Computed values

Within the learned potential PET-MAD, AcBiI in No. 63 is found to have a MLIP energy of the lowest competing structure found relative to the crystal (both relaxed with the same MLIP) of 68 meV atom⁻¹.